Simulation summary

formula, symmetry, theory, result
antifluorite Rb2Te, -, PBE+D3(BJ), volume of the unit cell 602.3 Å³; number of formula units Z 4
TiP-type ZrP, -, MACE-MPA-0 (machine-learned potential), unit-cell volume 149.0 Å³; number of atoms in the cell 8; volume per atom 18.63 Å³
CoO (cobalt oxide), "P42/mmc, #131", revPBE, cell volume (Z = 2) 39.95 Å³; volume per atom 9.986 Å³
cubic CdO2, -, rSCAN, unit cell volume 150.7 Å³; number of formula units Z 4
Ti-Ni-Zn-Al compound TiNi2ZnAl4, "I4/mmm, #139", r²SCAN, volume of the unit cell 216.3 Å³; number of formula units Z 2
α-GeTe, -, optB88-vdW, "unit-cell volume (hexagonal axes, Z = 3) 171.2 Å³"
MgSn2As2 (magnesium tin arsenide), "R-3m, #166", vdW-DF-cx, "unit cell volume (hexagonal axes, 15 atoms) 357.3 Å³"
BeHfF6 (beryllium hafnium fluoride), "P1, #1", rev-vdW-DF2, cell volume V 90.72 Å³; number of atoms in the cell 8
ZrNbC2 (zirconium niobium carbide), "R-3m, #166", r²SCAN, "volume of the unit cell (hexagonal axes, Z = 3) 145.0 Å³; volume per atom 12.08 Å³"
Cs3KRb2Te6 (cesium potassium rubidium telluride), "Imm2, #44", PBEsol, unit cell volume 1185 Å³; number of atoms in the cell 24
SiO2, P212121, non-SCC DFTB (tight binding), cell volume V (Z = 4) 162.3 Å³
lonsdaleite-type Sn, -, r²SCAN, conventional cell volume (4 atoms) 141.4 Å³
Rb2BaCd2S4 (rubidium barium cadmium sulfide), "C2/m, #12", PET-MAD-S 1.6 (machine-learned potential), cell volume 560.6 Å³; number of atoms in the cell 18; volume per atom 31.14 Å³
inverse spinel CuGa2O4, "Imma, #74", r²SCAN, unit-cell volume 285.9 Å³; number of formula units Z 4
MgPoO3, "P63, #173", r²SCAN, unit-cell volume 141.5 Å³; number of atoms in the cell 10; volume per atom 14.15 Å³
C6H16BrN, "P21, #4", r2SCAN+rVV10, cell volume V (48 atoms) 420.5 Å³
Hf-Ta-Ti-Cr compound Hf2TaTiCr8, "P-4m2, #115", r²SCAN, unit cell volume (12 atoms) 168.3 Å³
Ta3ZrW2C3 (tantalum zirconium tungsten carbide), "P3m1, #156", r²SCAN, unit cell volume (9 atoms) 123.7 Å³; volume per atom 13.74 Å³
Ta-Pd compound Ta5Pd, "P-1, #2", r²SCAN, volume of the unit cell 104.9 Å³; number of formula units Z 1
CsUO3Cl, "P21/m, #11", r²SCAN, unit-cell volume (12 atoms) 277.7 Å³
Fe-Pt-Al compound Fe6PtAl, "R-3m, #166", r²SCAN, "conventional cell volume (hexagonal axes, 24 atoms) 302.6 Å³"
Ba4CoCuO6 (barium cobalt copper oxide), "C2/m, #12", HSE06, cell volume 419.8 Å³; number of atoms in the cell 24
AlIn3Te4, I422, MS0, unit-cell volume 490.8 Å³; number of formula units Z 2
NdSb, I4/mmm, PBEsol, volume of the conventional unit cell (Z = 2) 125.8 Å³